| Compound | Symmetry | Functional | Result |
|---|---|---|---|
| IrZn5 | P3m1 | DFT (PBEsol) | cell volume V (78 atoms) 1087 Å³ |
| Nb-V-Mo compound NbV3Mo2 | P4/mmm, no. 123 | r2SCAN meta-GGA | cell volume V (6 atoms) 88.50 Å³ |